Calculated properties

Zn2Ga2Al3 in C2/m, monoclinic, (1 0 0)-oriented surface, 22.8 Å thick layer; LDA (remark: doubtful: it includes the strain energy of another functional's geometry); specific surface energy 0.93 J/m^2
TbInO3 in P63cm; B3LYP; formation energy from the elements -2.79 eV/atom
F-43m ScPtSb(110) on P63/mmc MoTe2(0001); r2SCAN+rVV10; ideal work of separation (W_sep) 0.607 J/m^2; smallest cross-interface atomic separation 2.71 Å; dipole-induced potential shift at the interface -0.0681 eV
CaBi2HfO6 in R3, rhombohedral, substitutional nitrogen impurity at the oxygen site (N_O), 9b site (0.01, 0.42, 0.78); DD-RSH-CAM; (3+/2+) thermodynamic transition level above the valence band edge 1.33 eV; (3+/2+) thermodynamic transition level below the conduction band edge 3.63 eV
Fe6CoNi in R-3m, rhombohedral; r2SCAN; worst-axis ρ0λ 14.3 ×10⁻¹⁶ Ω m²; degree of spin polarization of the current 89 %
Tl3Mn2SnBr9 in P-3m1, trigonal; r2SCAN+U+rVV10; splitting between the top valence band and the next same-spin band 0.90 eV
GaSb2BAs4 in P3m1, trigonal; rev-vdW-DF2; atomic volume 25.4 Å³/atom
Mg12C15H16Cl24 in P3, trigonal; r2SCAN; mass density 2.00 g/cm^3; formation energy with respect to competing phases 43 meV/atom; cohesive energy 4.23 eV/atom
ScZrCu3 in C2/m, monoclinic; r2SCAN; unscreened Drude plasma frequency ħω_p 2.34 eV; lowest of the three principal unscreened plasma energies 2.02 eV; lowest plasmon frequency 14.10 eV; negative of the ratio of the real to the imaginary part of the permittivity at 633 nm 0.24; solar absorptance of an opaque sample 42 %; light transmittance τv of a 10 nm layer 30 %
AgCuF3 in Pnma, orthorhombic, (1 0 0)-oriented surface, 5.5 Å thick layer; HSE06 (remark: doubtful: the cells may differ in a second way, such as a distortion that only some of them made, so their differences needn't come from the stated change); calculated electronic band gap 2.78 eV
ScRuPtAl in F-43m, cubic; r2SCAN; bulk modulus 188 GPa
MnOsB2 in P-6m2, hexagonal; r2SCAN; net magnetic moment μ 0.00 μ_B/atom